Simulation summary

| compound | space group | theory | result |
|---|---|---|---|
| iron cobalt phosphide FeCoP₂ | Pmc2₁ | r2SCAN meta-GGA | shear modulus G 142 GPa; Young's modulus E 346 GPa; lateral contraction ratio ν 0.22; D_calc 6.54 g/cc; B 206 GPa; universal anisotropic index 0.09 |
| Sc-Hf-Zr compound Sc₂HfZr₆ | C2/m | r2SCAN meta-GGA | shear modulus G 42.3 GPa; Young's modulus E 109 GPa; lateral contraction ratio ν 0.29; D_calc 6.40 g/cc; B 84.7 GPa; universal anisotropic index 0.17 |
| ordered AlSb₀.₇₅As₀.₂₅ | P6₃mc | r²SCAN+rVV10 | shear modulus G 34 GPa; Young's modulus E 86 GPa |
| yttrium cobalt iridium germanide YCoIrGe₂ | I4̄m2 | r2SCAN meta-GGA | shear modulus G 73.8 GPa; Young's modulus E 188 GPa; lateral contraction ratio ν 0.27; D_calc 9.64 g/cc; B 136 GPa; universal anisotropic index 0.11 |